Simulation summary

| Formula | Symmetry | System | Method | Result |
|---|---|---|---|---|
| Ba2CaPd | Pnna | - | r²SCAN | E_hull 23 meV per atom; cohesive energy (E_coh) 2.92 eV/atom; density of states at the Fermi level 0.43 per eV per atom; unenhanced Sommerfeld coefficient γ 4.08 mJ/(mol K²); ρ 3.82 g/cm3 |
| NiV2S4 | C2/m | (001) surface, 5.2 Å film | PBEsol+DMFT | γ 17.626 mJ/(mol K²) |
| HfGeF8 | Cccm | - | PET-MAD, harmonic, on a structure that the potential relaxed and DFT didn't | first phononic band gap edge ratio from a machine-learned interatomic potential (upper/lower, 1 when there is no gap) 1.03; vibrational zero-point energy calculated with a machine learning force field 59.8 meV per atom; harmonic lattice entropy at 298 K from ML force field phonons 220 J/(mol K) |
| cubic intermetallic Au4Zn3 | No. 229 | - | r²SCAN | E_hull 36 meV per atom; cohesive energy (E_coh) 2.76 eV/atom; density of states at the Fermi level 0.29 per eV per atom; unenhanced Sommerfeld coefficient γ 4.76 mJ/(mol K²); ρ 13.77 g/cm3; formation energy E_f calculated with spin–orbit coupling (SOC) -0.172 eV/atom |